Calculated properties

Crystal & Symmetry & Case & Theory & Remark & Defect formation energy [eV] \\
\hline
Al$_{12}$Nb$_3$Ta & P2/m, monoclinic & neutral point defect $\mathrm{Nb_{Al}}$ (site 6 of 6), vs. pure elements, 32 atoms/cell & rev-vdW-DF2 & doubtful: it includes the strain energy of another functional's geometry & 1.30 \\
GaAuCa & Pnma, orthorhombic & neutral point defect $\mathrm{V_{Ga}}$, gallium-rich environment & r2SCAN & - & 1.27 \\
Pt$_3$Mg & I4/mmm, tetragonal & neutral point defect $\mathrm{Pt_{Mg}}$, supercell size: 32 atoms, chemical potential limit: Mg-rich & r2SCAN & - & 3.07 \\
CaMg14Zr & P-6m2 & neutral Mg vacancy (next to 1 Ca, 10 Mg and 1 Zr), 32-atom cell, from the pure elements & LDA & doubtful: it includes the strain energy of another functional's geometry & 0.85 \\
TiPd6Ni & P4/mmm & neutral Pd vacancy (site 2 of 2), 32-atom cell, from the pure elements & PET-OMat-S (machine-learned potential) & - & 1.63 \\
CsCl-type AuSc & - & neutral point defect $\mathrm{V_{Sc}}$, scandium-rich environment & r2SCAN & - & 1.80 \\
Al$_2$In$_3$As$_5$ & C2/m, monoclinic & neutral point defect $\mathrm{V_{As}}$ (site 1 of 3), vs. pure elements, 30 atoms/cell & PBEsol & - & 0.28 \\
TiFe$_2$Si & Fm-3m, cubic & neutral point defect $\mathrm{V_{Fe}}$, iron-rich environment & r2SCAN & - & 1.24 \\
2H delafossite CuYO$_2$ & - & neutral point defect $\mathrm{V_{Y}}$, yttrium-rich environment & r2SCAN & - & 11.42 \\
Nb$_5$TaAs$_2$P$_4$ & Cm, monoclinic & neutral point defect $\mathrm{O_{i}}$, vs. pure elements, 36 atoms/cell & r2SCAN & - & -1.68 \\
PtZr$_6$Ge$_2$ & P31m, trigonal & neutral point defect $\mathrm{Pt_{Ge}}$, vs. pure elements, 27 atoms/cell & TM & doubtful: it includes the strain energy of another functional's geometry & 1.06 \\
In$_8$Co & P31m, trigonal & neutral point defect $\mathrm{V_{In}}$ (next to 9 In), supercell size: 27 atoms, chemical potential limit: In-rich & SevenNet-l3i5 (machine-learned potential) & - & 0.58 \\
ZnCd$_7$Se$_5$Te$_3$ & P3m1, trigonal & neutral point defect $\mathrm{V_{Cd}}$ (site 5 of 7), vs. pure elements, 48 atoms/cell & PBEsol & - & 2.72 \\
HfMoO4 & I41/amd & neutral Xe interstitial, 24-atom cell, from the pure elements & r2SCAN+rVV10 & doubtful & 11.81 \\
VHf$_2$S$_4$Te$_2$ & - & neutral point defect $\mathrm{v_{S}}$ (next to 1 Hf and 2 V) in a sheet, vs. pure elements, 27 atoms/cell & vdW-DF2 & doubtful: it includes the strain energy of another functional's geometry & 1.99 \\
distorted-rutile NbO$_2$ & I4$_1$/a, tetragonal & neutral point defect $\mathrm{V_{O}}$ (site 3 of 4), supercell size: 48 atoms, chemical potential limit: O-rich & r2SCAN & - & 6.23 \\